DFT results

Li4TaNb3O12 (R3)
functional: r2SCAN
calculated energy gap of the non-polar reference: 3.12 eV

Ga-1212 (Sr2YCu2GaO7)
functional: r2SCAN
calculated energy gap of the non-polar reference: 0.43 eV

BaCaAl4O8 (Imm2)
functional: r2SCAN
calculated energy gap of the non-polar reference: 4.40 eV